{"compound": "NaAuPb", "space_group": "Fmmm", "method": "PBEsol", "unit cell volume [Å³]": 577.2, "number of formula units Z": 8, "volume per atom [Å³]": 24.05}
{"compound": "CsO2", "space_group": "C2/m, monoclinic", "method": "r2SCAN", "unit cell volume (6 atoms) [Å³]": 141.1, "volume per atom [Å³]": 23.52}